| compound | space group | system | method | calculated band gap [eV] |
|---|---|---|---|---|
| InAl3Sb4 | I-42m | - | DD-RSH-CAM | 1.5 |
| ZnSe0.511Te0.489 | F-43m | disordered solid solution | HSE06 | 2.1 |